DFT results

We ran r2SCAN on LaYMg5Cd (P4/mmm) and found that its cell volume is 197.7 Å³ and its number of formula units Z is 1.
When NbMoCN (P3m1) is calculated with MACE-MPA-0 (machine-learned potential), the cell volume (Z = 1) is 43.10 Å³ and the volume per atom is 10.77 Å³.
We ran r2SCAN on Cu8 Ni1 Ti3 (P-3m1, trigonal) and found that its cell volume is 151.4 Å³ and its number of formula units Z is 1.
We ran PBEsol on K5 Na1 O2 Po1 (P4/mmm, tetragonal) and found that its cell volume (9 atoms) is 282.2 Å³.
We ran r²SCAN+U on Hf1 Mo2 O6 (P2_1/c, monoclinic) and found that its cell volume is 215.5 Å³ and its number of formula units Z is 2.
We ran rVV10 on Sb2SSeTe (R3m) and found that its cell volume (hexagonal axes) is 432.9 Å³ and its number of atoms in the cell is 15.
When Ba1 Nd2 O10 Ti3 (P2_1/m, monoclinic) is calculated with PBE+D3, the cell volume is 836.5 Å³, the number of formula units Z is 4 and the volume per atom is 13.07 Å³.
We ran MACE-MPA-0 (machine-learned potential) on Cu1 S1 Sb1 (Pmn2_1, orthorhombic) and found that its cell volume (6 atoms) is 118.5 Å³ and its volume per atom is 19.75 Å³.